DFT results

CaCdO2 (R-3m), temperature: 600, bands: hse06, doping: 21 | r2SCAN's bands fitted to HSE06's (with spin-orbit coupling) | signed HSE06+SOC energy gap of the underlying bands (negative = overlap) 3.35 eV
TlInSe2 (R3m), temperature: 300, bands: hse06, doping: 19 | r2SCAN's bands fitted to HSE06's (with spin-orbit coupling) | signed HSE06+SOC energy gap of the underlying bands (negative = overlap) 0.57 eV